Calculated properties

Within DFT-r2SCAN, Ra2GdNbO6 [Fm-3m] is found to have a VB effective density of states at 300 K of 1.6e+20 cm⁻³, an E(VB) − E(VB−1) in the spin channel of the valence-band maximum of 0.00 eV and a magnitude of the VBM offset between spin channels of 0.11 eV.

VSb₂Se₄ [No. 12] was studied in r2SCAN+rVV10, where its VB effective density of states at 300 K equals 9.1e+19 cm⁻³, its E(VB) − E(VB−1) in the spin channel of the valence-band maximum equals 0.17 eV and its magnitude of the VBM offset between spin channels equals 0.83 eV.